Simulation summary

IrNi$_2$O$_8$Pt (space group Cmmm, orthorhombic); r²SCAN+U (remark: the magnetic order is undecided); maximum local moment m$_{max}$ 1.59 μ_B; magnetic polarization J 0.37 T; unsigned degree of spin polarisation at E$_F$ 31 %; min(E$_{non}$-FM) − E$_{FM}$ 0.0 meV per magnetic atom
Cl$_8$HfMo (space group P2, monoclinic); r²SCAN+U+rVV10; maximum local moment m$_{max}$ 1.35 μ_B; magnetic polarization J 0.00 T; min(E$_{non}$-FM) − E$_{FM}$ -2 meV per magnetic atom